Ag2Ba3As4 (C2/m, No. 12) was studied in r²SCAN+rVV10, where its permittivity at 633 nm (ε1) equals 7.0 and its permittivity at 633 nm (ε2) equals 8.9.

Mo3TaTi2 (Cmmm, No. 65) was studied in r²SCAN, where its permittivity at 633 nm (ε1) equals -1.9 and its permittivity at 633 nm (ε2) equals 16.

Within r²SCAN, Ir9La2B6 (P6/mmm, No. 191) is found to have a permittivity at 633 nm (ε1) of 6.0 and a permittivity at 633 nm (ε2) of 13.

Within r²SCAN, Pd8TiMg2 (C2/m, No. 12) is found to have a permittivity at 633 nm (ε1) of -7.8 and a permittivity at 633 nm (ε2) of 32.

Within r²SCAN, Sn4Cu3PtSr2 (P-4m2, No. 115) is found to have a permittivity at 633 nm (ε1) of -8.5 and a permittivity at 633 nm (ε2) of 10.

In5RuSc (P4/mmm, No. 123) was studied in r²SCAN, where its permittivity at 633 nm (ε1) equals 3.2 and its permittivity at 633 nm (ε2) equals 21.

Within r²SCAN, Sc2WC3 (Pbam) is found to have a permittivity at 633 nm (ε1) of 1.9 and a permittivity at 633 nm (ε2) of 15.

Within r²SCAN, SrIr2Zn3 (Cmcm) is found to have a permittivity at 633 nm (ε1) of -0.69 and a permittivity at 633 nm (ε2) of 13.